revPBE+D3 run on corundum (alumina) finished: unit cell volume (hexagonal axes, 30 atoms) = 257.4 Å³
PBE+D3 run on BaSrOI2 [Ima2] finished: unit cell volume = 662.3 Å³, number of formula units Z = 4, volume per atom = 33.12 Å³
GGA-PBEsol run on In1 Mg9 Sn2 [P4/mmm] finished: cell volume V (12 atoms) = 263.7 Å³
HSE06 run on Eu1 Ge3 Ni1 [I4mm] finished: unit cell volume = 185.0 Å³, number of atoms in the cell = 10, volume per atom = 18.50 Å³
PBEsol+D3(BJ) run on Bi1 K1 Zn1 [P4/nmm] finished: unit cell volume (6 atoms) = 166.0 Å³
mBEEF run on Hf1 La3 N2 [I4/mmm] finished: cell volume (12 atoms) = 261.0 Å³
r²SCAN run on As12 Ca1 Co4 [Im-3] finished: unit-cell volume = 572.9 Å³, number of atoms in the cell = 34
GGA-PBEsol run on Ca2TiSnO6 [Pmm2] finished: volume of the unit cell (Z = 1) = 125.4 Å³
r²SCAN run on LaAu [Cmcm] finished: unit cell volume = 221.8 Å³, number of formula units Z = 4, volume per atom = 27.73 Å³
r²SCAN run on Ag1 Cu1 Pt3 W1 [I4/mmm] finished: conventional cell volume (Z = 4) = 362.4 Å³
GAM run on Mg1 N1 Zr3 [Pmmm] finished: unit cell volume = 95.78 Å³, number of formula units Z = 1
r²SCAN run on Au4 Ge3 Si1 Y4 [Cm] finished: unit cell volume = 499.7 Å³, number of formula units Z = 2
PET-MAD-S 1.6 (machine-learned potential) run on Mg2SrWO6 [C2/m] finished: conventional cell volume = 264.8 Å³, number of atoms in the cell = 20
GGA-PBEsol run on LaScAl2O6 [Imm2] finished: unit cell volume (Z = 2) = 204.7 Å³
r²SCAN+rVV10 run on Au1 Cs2 P1 [Cmcm] finished: unit-cell volume (16 atoms) = 539.2 Å³
r²SCAN run on Ge4 Mn1 Pt3 Sr2 [P-4m2] finished: volume of the conventional unit cell (10 atoms) = 197.9 Å³